DFT results

Calculations on carbon disulfide (P4_2/mnm) (at 3 GPa) with HSE06+D3 yield an atomic volume of 21.9 Å3/atom.
With DFT-r2SCAN, we obtain for Ba5SrAg6 (Cmmm) a calculated band gap Eg of 0.00 eV.